First-principles data

We ran the study of adsorption in HSE06+D4 (starting from r2SCAN+rVV10's structures) on a (100)-oriented surface of defect chalcopyrite cobalt thiogallate (slab: large) and found that its E_ads of CO (HSE06+D4) is -1.01 eV.
We ran the study of adsorption in HSE06+D4 (starting from r2SCAN's structures) on a (010)-oriented surface of monoclinic CdAg2SiTeS3 (Cm) and found that its E_ads of CO (HSE06+D4) is -0.44 eV.